First-principles data

rhombohedral barium manganate(V) (Ba$_3$Mn$_2$O$_8$) in #166; r2SCAN+U; number of electrons in occupied 5p states per Ba atom: 5.9; Ba 5p-band center vs. VBM (occupied states): -11.23 eV; number of electrons in occupied 3d states per Mn atom: 4.8; Mn 3d-band center vs. VBM (occupied states): -4.28 eV; number of electrons in occupied 2p states per O atom: 5.0; O 2p-band center vs. VBM (occupied states): -2.87 eV
Sr4GaBi in C2/c; r2SCAN; number of electrons in occupied 4s states per Ga atom: 1.7; occupied Ga 4s band center relative to the Fermi level: -5.55 eV; number of electrons in occupied 4p states per Ga atom: 3.5; occupied Ga 4p band center relative to the Fermi level: -0.81 eV; number of electrons in occupied 6s states per Bi atom: 1.9; occupied Bi 6s band center relative to the Fermi level: -10.74 eV
La2Ir2Al in Cmce; r2SCAN; number of electrons in occupied 5d states per La atom: 2.2; occupied La 5d band center relative to the Fermi level: -2.59 eV; number of electrons in occupied 4f states per La atom: 0.2; occupied La 4f band center relative to the Fermi level: -2.08 eV; number of electrons in occupied 5d states per Ir atom: 8.1; occupied Ir 5d band center relative to the Fermi level: -2.68 eV
monoclinic C$_{14}$H$_{16}$O$_8$S in #4; r2SCAN+rVV10; number of electrons in occupied 2p states per C atom: 2.7; C 2p-band center vs. VBM (occupied states): -4.55 eV; number of electrons in occupied 1s states per H atom: 0.6; H 1s-band center vs. VBM (occupied states): -4.79 eV; number of electrons in occupied 2p states per O atom: 4.5; O 2p-band center vs. VBM (occupied states): -3.60 eV
orthorhombic CeRuH$_4$ in #63; r2SCAN; number of electrons in occupied 5d states per Ce atom: 1.8; occupied Ce 5d band center relative to the Fermi level: -4.69 eV; number of electrons in occupied 4f states per Ce atom: 1.2; occupied Ce 4f band center relative to the Fermi level: -0.66 eV; number of electrons in occupied 4d states per Ru atom: 7.5; occupied Ru 4d band center relative to the Fermi level: -3.03 eV
YMg11Pd in C2/m; r2SCAN; number of electrons in occupied 4d states per Y atom: 2.7; occupied Y 4d band center relative to the Fermi level: -1.12 eV; number of electrons in occupied 4d states per Pd atom: 9.7; occupied Pd 4d band center relative to the Fermi level: -3.13 eV
TiNbC in R-3m; r2SCAN; number of electrons in occupied 3d states per Ti atom: 2.8; occupied Ti 3d band center relative to the Fermi level: -2.33 eV; number of electrons in occupied 4d states per Nb atom: 4.0; occupied Nb 4d band center relative to the Fermi level: -2.60 eV; number of electrons in occupied 2p states per C atom: 3.3; occupied C 2p band center relative to the Fermi level: -4.08 eV
monoclinic Zr$_8$Co$_2$Rh in #12; r2SCAN; number of electrons in occupied 4d states per Zr atom: 3.1; occupied Zr 4d band center relative to the Fermi level: -1.94 eV; number of electrons in occupied 3d states per Co atom: 7.9; occupied Co 3d band center relative to the Fermi level: -2.07 eV; number of electrons in occupied 4d states per Rh atom: 8.3; occupied Rh 4d band center relative to the Fermi level: -3.26 eV
orthorhombic ScHf$_2$Ni$_4$Ge$_2$Si$_2$ in #71; r2SCAN; number of electrons in occupied 3d states per Sc atom: 2.0; occupied Sc 3d band center relative to the Fermi level: -2.23 eV; number of electrons in occupied 5d states per Hf atom: 3.1; occupied Hf 5d band center relative to the Fermi level: -3.18 eV; number of electrons in occupied 3d states per Ni atom: 8.9; occupied Ni 3d band center relative to the Fermi level: -2.44 eV
Fe6Ni5Ir in Cmmm; r2SCAN; number of electrons in occupied 3d states per Fe atom: 6.7; occupied Fe 3d band center relative to the Fermi level: -3.04 eV; number of electrons in occupied 3d states per Ni atom: 8.8; occupied Ni 3d band center relative to the Fermi level: -2.29 eV; number of electrons in occupied 5d states per Ir atom: 8.2; occupied Ir 5d band center relative to the Fermi level: -3.20 eV
hexagonal LaCuSi in #194; r2SCAN; number of electrons in occupied 3p states per Si atom: 3.3; occupied Si 3p band center relative to the Fermi level: -2.12 eV
Sr$_2$ErRuO$_6$ double perovskite; r2SCAN; number of electrons in occupied 5d states per Er atom: 1.3; Er 5d-band center vs. VBM (occupied states): -3.11 eV; number of electrons in occupied 4d states per Ru atom: 5.5; Ru 4d-band center vs. VBM (occupied states): -4.20 eV; number of electrons in occupied 2p states per O atom: 5.0; O 2p-band center vs. VBM (occupied states): -2.55 eV
monoclinic Tl$_2$Cr$_3$Te$_6$ in #12; r2SCAN+rVV10; number of electrons in occupied 6s states per Tl atom: 1.8; occupied Tl 6s band center relative to the Fermi level: -5.30 eV; number of electrons in occupied 6p states per Tl atom: 1.1; number of electrons in occupied 3d states per Cr atom: 4.9; occupied Cr 3d band center relative to the Fermi level: -2.11 eV; number of electrons in occupied 5s states per Te atom: 1.8
CsAg2CrCl8 in P-1; r2SCAN+U+rVV10; number of electrons in occupied 5p states per Cs atom: 6.0; Cs 5p-band center vs. VBM (occupied states): -6.51 eV; number of electrons in occupied 4d states per Ag atom: 9.5; Ag 4d-band center vs. VBM (occupied states): -3.31 eV; number of electrons in occupied 3d states per Cr atom: 4.5; Cr 3d-band center vs. VBM (occupied states): -2.31 eV
triclinic C$_{13}$H$_{11}$Cl$_2$NO$_4$ in #2; r2SCAN+rVV10; number of electrons in occupied 2p states per C atom: 2.6; C 2p-band center vs. VBM (occupied states): -5.66 eV; number of electrons in occupied 1s states per H atom: 0.6; H 1s-band center vs. VBM (occupied states): -6.14 eV; number of electrons in occupied 2p states per O atom: 4.6; O 2p-band center vs. VBM (occupied states): -4.24 eV
monoclinic Tl$_3$NpSn$_2$S$_6$ in #12; r2SCAN+rVV10; number of electrons in occupied 5s states per Sn atom: 1.7; occupied Sn 5s band center relative to the Fermi level: -5.47 eV; number of electrons in occupied 5p states per Sn atom: 1.7; number of electrons in occupied 3p states per S atom: 4.5; occupied S 3p band center relative to the Fermi level: -2.89 eV